{"compound": "RbNaO", "space_group": "P4/nmm", "method": "DFT (PBE)", "volume of the conventional unit cell [Å³]": 112.9, "number of atoms in the cell": 6}
{"compound": "rock salt UN", "method": "BEEF-vdW", "volume of the conventional unit cell [Å³]": 118.2, "number of atoms in the cell": 8}
{"compound": "CaAl2TeO6", "space_group": "C2/c", "method": "r2SCAN meta-GGA", "volume of the conventional unit cell (40 atoms) [Å³]": 526.8, "volume per atom [Å³]": 13.17}
{"compound": "VInCd₂Li₄S₈", "space_group": "#3", "method": "r2SCAN meta-GGA", "volume of the conventional unit cell (16 atoms) [Å³]": 358.1}
{"compound": "gallium hafnium selenide (Ga₂HfSe₄)", "space_group": "#160", "method": "r2SCAN+rVV10", "volume of the conventional unit cell (hexagonal axes, Z = 3) [Å³]": 520.4, "volume per atom [Å³]": 24.78}
{"compound": "CdHgS2", "space_group": "R3m", "method": "r2SCAN meta-GGA", "volume of the conventional unit cell (hexagonal axes) [Å³]": 309.7, "number of atoms in the cell": 12, "volume per atom [Å³]": 25.81}
{"compound": "Sn₁₆O₃₁Se", "space_group": "#42", "method": "r2SCANh", "volume of the conventional unit cell (Z = 4) [Å³]": 2367}
{"compound": "Mg5CdO6", "space_group": "C2/m", "method": "r2SCAN meta-GGA", "volume of the conventional unit cell (Z = 2) [Å³]": 240.0}
{"compound": "Mg-Pt compound MgPt₂", "space_group": "#227", "method": "DFT (PBEsol)", "volume of the conventional unit cell [Å³]": 407.5, "number of atoms in the cell": 24}
{"compound": "t-ZrO₂", "method": "PET-OMat-S+D3(BJ) (machine-learned potential)", "volume of the conventional unit cell (6 atoms) [Å³]": 67.85}
{"compound": "NiPdCuAl", "space_group": "F-43m", "method": "r2SCAN meta-GGA", "volume of the conventional unit cell (16 atoms) [Å³]": 200.0}
{"compound": "tantalum germanide (TaGe)", "space_group": "#216", "method": "PET-MAD-S 1.6 (machine-learned potential)", "volume of the conventional unit cell [Å³]": 196.3, "number of atoms in the cell": 8}